- TlFeMo$_2$O$_8$ (P$\bar{3}$m1): r2SCAN+U electron effective mass for density of states calculations 6.1 m_0, effective density of states at the conduction band edge at 300 K 3.8e+20 per cm³, CB1–CB2 separation within the CBM spin channel 0.09 eV, m$_h$ 3.8 m_0, density of states effective mass of holes 8.1 m_0, effective density of states in the valence band at 300 K 5.8e+20 per cm³
- Mn$_{12}$N$_5$ (P$\bar{3}$1m): DFT-r2SCAN shear modulus G 78.9 GPa, E 186 GPa, negative ratio of transverse to axial strain 0.18, theoretical density 6.20 g/cc, modulus of hydrostatic compression 96.1 GPa, elastic anisotropy (universal index) 0.01